First-principles data

With r2SCAN+U, we obtain for MgFeNpO₆ [P-31c] an electrons per atom (filled shells, O 2p) of 4.7 and a band centre from the valence band top (filled shells, O 2p) of -2.41 eV.
Calculations on ScRh₃B [Pm-3m] with DFT-r2SCAN yield a largest atomic moment of 0.13 μB, a magnetisation of 0.06 T and a size of the spin polarisation at Fermi level of 8 %.
With PET-OMat-S (machine-learned potential), we obtain for Va(Ni)⁰ in NiCN₂ [Cmcm] (pure-element reservoirs, 32-atom supercell) a formation energy of 0.89 eV.
Calculations on LaPt₂GaSi [P4/nmm] with DFT-r2SCAN (remark: metallic, and in good metals electrons carry most of the heat) yield a bulk over shear modulus of 3.49, a longitudinal sound speed of 4.21 km/s, a transverse sound speed of 1.92 km/s, a mean sound speed of 2.16 km/s, a Debye temperature of 242 K and a minimum lattice thermal conductivity of 0.63 W/(m K).
With r2SCAN+rVV10 shifted to the HSE06 gap, we obtain for K5LiO2S [P4/mmm] a calculated onset above band gap of 0.29 eV, an onset of direct absorption at 10 per μm of 3.36 eV, a direct absorption at 589 nm of 0.00 per μm and an efficiency of an ideal solar cell 0.5 μm thick by direct absorption of 6.2 %.
Calculations on a random alloy of Sr0.905Ba0.095TiO3 [Pm-3m] with DFT-r2SCAN yield a mean nearest neighbour distances (Sr–O) of 2.77 Å and a mean nearest neighbour distances (Ba–O) of 2.81 Å.
Calculations on C₁₂H₁₄Cu₃N₁₆O₆ [P-1] with r2SCAN+rVV10 yield an elastic constant (C11) of 43.1 GPa, an elastic constant (C12) of 12.2 GPa, an elastic constant (C13) of 9.7 GPa, an elastic constant (C22) of 20.6 GPa, an elastic constant (C23) of 12.1 GPa and an elastic constant (C33) of 30.8 GPa.
Calculations on La₇Fe₂Bi₃ [Cmmm] with r2SCAN+rVV10 yield a calculated band gap of 0.00 eV.
With r2SCAN+U shifted to the HSE06 gap, we obtain for Bi2FeTiO6 [P1] a refractive index at 589 nm (perpendicular to the ab plane) of 2.54, a refractive index at 589 nm (at 4° from b) of 2.65 and a refractive index at 589 nm (at 24° from a) of 2.67.
Calculations on interstitial Mn in HfO2 [Pca21] (in the growth that favours it most) with r2SCAN with HSE06 band edges (remark: further charges may be stable) yield a formation energy with Fermi level in mid gap of 3.19 eV.
With DFT-r2SCAN, we obtain for ScNiZn₂ [Cmcm] a mean Bader charge (Sc) of 1.54 e, a mean Bader charge (Ni) of -0.91 e and a mean Bader charge (Zn) of -0.32 e.
With DFT-r2SCAN, we obtain for ScGeNbO₆ [P4₂nm] a mean Bader charge (Sc) of 2.14 e, a mean Bader charge (Ge) of 2.58 e, a mean Bader charge (Nb) of 2.91 e and a mean Bader charge (O) of -1.27 e.
With r2SCAN with HSE06 band edges, we obtain for PtGe2 on c-BN(110) (remark: this method failed its lab check) an electron barrier of 2.45 eV and a hole barrier of 3.34 eV.
With DFT-PBEsol, we obtain for KCsO [P4/nmm] a volume of 26.8 Å³/atom.
Calculations on PbZn₁₅Ti₁₆O₄₈ [R3] with r2SCANh yield a calculated band gap of 2.89 eV.
With r2SCAN+rVV10, we obtain for Hf₀.₉₄Mg₀.₀₆O₁.₉₄ glass (remark: a learned potential made the glass) a density of 9.277 g/cm³, a Young's modulus of 153.988 GPa, a mean coordination of the cations of 6.333, a mean bond length of 2.100 Å and a formation energy of -3.699 eV/atom.
With DFT-r2SCAN, we obtain for Sr2GdRuO6 [I4/m] a net magnetic moment of 0.00 μB/atom.
With HISS+SOC, we obtain for La₂PdCuGe₂ [P-6m2] a calculated band gap of 0.00 eV.
With DFT-r2SCAN, we obtain for ScPd₆Au₂ [P4₂/mnm] an electrons per atom (filled shells, Sc 3d) of 1.7, a band centre from the Fermi level (filled shells, Sc 3d) of -2.84 eV, an electrons per atom (filled shells, Pd 4d) of 9.4, a band centre from the Fermi level (filled shells, Pd 4d) of -2.39 eV, an electrons per atom (filled shells, Au 5d) of 9.7 and a band centre from the Fermi level (filled shells, Au 5d) of -4.42 eV.
Calculations on the (110) surface of LaWB4 [Cmmm] with DFT-r2SCAN yield a work function of 3.38 eV.
Calculations on ordered Hf₀.₅Zr₀.₅Ni₂ [F-43m] with DFT-r2SCAN yield a reflectance (450 nm) of 51 %, a reflectance (550 nm) of 63 %, a reflectance (633 nm) of 69 % and a reflectance (650 nm) of 69 %.
With sX-LDA, we obtain for NaKPdC₂ [P3m1] a volume of 20.2 Å³/atom.
With DFT-r2SCAN, we obtain for Ca₁₁Al₁₄O₃₂ [C2] (remark: signs depend on the cell's orientation) a Pockels coefficient (r32) of 0.13 pm/V and a Pockels coefficient (r43) of 0.03 pm/V.
With DFT-r2SCAN, we obtain for Ca₂RhSbO₆ [P2₁/c] an electron mass (along b) of 1.5 m_e, an electron mass (at 5° from the normal to the bc plane) of 1.9 m_e and an electron mass (at 5° from c) of 2.2 m_e.
Calculations on Sr₇Ru₆O₂₁ [R3] with DFT-r2SCAN yield a magnetisation of 0.11 T and a spin polarisation at Fermi level of -100 %.
Calculations on Al on Zr's site next to Mg on Zr's site in monoclinic ZrO2 [P21/c] with DFT-HSE06 (remark: the host may rearrange around Al_Zr–Mg_Zr(0); the host may rearrange around Al_Zr–Mg_Zr(-1)) yield a transition level above valence band (0/-1) of 0.98 eV and a transition level below conduction band (0/-1) of 4.23 eV.
Calculations on CdI2-type TiTe₂ with r2SCAN+rVV10 yield an exfoliation energy of 22.5 meV/Å² and an exfoliation energy without the dispersion term of 5.77 meV/Å².
With DFT-r2SCAN, we obtain for YAsO3 [P21/m] an electron mass (at 21° from [101]) of 0.59 m_e, an electron mass (along b) of 0.70 m_e and an electron mass (at 3° from [10−1]) of 1.3 m_e.
With GAM, we obtain for ordered In₀.₇₅Al₀.₂₅As₀.₅Sb₀.₅ [Pmm2] (+3% axial strain in the [010] direction) an energy relative to the unstrained cell of 5.471 meV/atom and a uniaxial stress, positive in tension of 1.780 GPa.
Calculations on Ti5Si3C [P63/mcm] with DFT-r2SCAN yield a highest phonon energy of 86 meV.
With DFT-r2SCAN, we obtain for Ga5AsSb4 [Imm2] a formation energy of -0.26 eV/atom.
Calculations on Zr₂CoZn [P4/mmm] with DFT-r2SCAN yield a quadrupole coupling size (Co) of 17.8 MHz, a highest NQR line (Co) of 3.81 MHz, a field gradient Vzz (Zn) of -0.47 ×10²¹ V/m², a field gradient's asymmetry (Zn) of 0.00, a quadrupole coupling size (Zn) of 1.38 MHz and a highest NQR line (Zn) of 0.414 MHz.